DFT results

the lithium niobium fluoride LiNbF6 [R-3] was studied in r2SCAN, where its volume of the unit cell (hexagonal axes, Z = 3) equals 321.1 Å³.
SrAgTeF [P4/nmm] was studied in r2SCAN+rVV10, where its unit cell volume equals 178.2 Å³ and its number of atoms in the cell equals 8.
Within r2SCAN, cubic CsCdCl3 is found to have a volume of the conventional unit cell of 145.3 Å³, a number of atoms in the cell of 5 and a volume per atom of 29.07 Å³.
the iridium tantalum oxide IrTaO4 [I41md] was studied in r2SCAN, where its volume of the unit cell equals 272.4 Å³ and its number of formula units Z equals 4.
ZrOsFeSn [P-43m] was studied in r2SCAN+rVV10, where its unit cell volume equals 253.9 Å³ and its number of formula units Z equals 4.
intermetallic MoRu3Al2 [P4/mmm] was studied in HSE12s, where its conventional cell volume (Z = 1) equals 80.92 Å³ and its volume per atom equals 13.49 Å³.
Within MACE-MPA-0 (machine-learned potential), intermetallic TaVMo [Imma] is found to have a cell volume (Z = 4) of 190.2 Å³.
intermetallic WIr2Ag [P4/mmm] was studied in PBEsol, where its volume of the conventional unit cell equals 60.40 Å³, its number of atoms in the cell equals 4 and its volume per atom equals 15.10 Å³.
Within LDA, ZnPbSn2S2Se2 [P2/m] is found to have a unit cell volume (Z = 1) of 184.0 Å³ and a volume per atom of 23.00 Å³.
Within LDA, Al3NP2 [I-4m2] is found to have a cell volume of 192.0 Å³, a number of atoms in the cell of 12 and a volume per atom of 16.00 Å³.
Se [P3121] was studied in PBE+D4, where its volume of the conventional unit cell equals 72.80 Å³ and its number of atoms in the cell equals 3.
Within r2SCAN, ZrGeO4 [I-4m2] is found to have a cell volume of 149.3 Å³ and a number of atoms in the cell of 12.
intermetallic NdNiAl4 [Cmcm] was studied in PBE, where its unit cell volume equals 431.8 Å³ and its number of atoms in the cell equals 24.
Within MACE-MPA-0 (machine-learned potential), Ba4Se3S [Pm-3m] is found to have a volume of the conventional unit cell of 290.3 Å³, a number of atoms in the cell of 8 and a volume per atom of 36.29 Å³.
In2AlGa5P6As2 [Pm] was studied in PBEsol, where its cell volume equals 353.0 Å³, its number of atoms in the cell equals 16 and its volume per atom equals 22.06 Å³.
the sodium thallium telluride NaTl3Te2 [C2/m] was studied in r2SCAN+rVV10, where its conventional cell volume equals 868.1 Å³ and its number of formula units Z equals 4.